DFT results

RuMo2Nb3, film, in (010) orientation,, film thickness ~14 Å, {110}-oriented with respect to the parent cubic axes, Co in place of the outermost Ru
functional: HSE06
remark: doubtful
workfunction: 4.29 eV

Y4SbTe2S (#10)
functional: r²SCAN+rVV10
average QTAIM charge of Y: 1.67 e
average QTAIM charge of Sb: -1.91 e
average QTAIM charge of Te: -1.48 e
average QTAIM charge of S: -1.82 e

monoclinic Sr2B2O5 (001)/tetragonal CuGaS2 (110) stack, fit 2
functional: r²SCAN+rVV10
interface separation energy: 1.03 J/m^2
shortest interatomic distance across the interface: 1.93 angstrom
interfacial dipole shift: -2.54 eV

WLuN3 (#11)
functional: GGA-PBEsol
formation energy from the elements: -1.07 eV atom⁻¹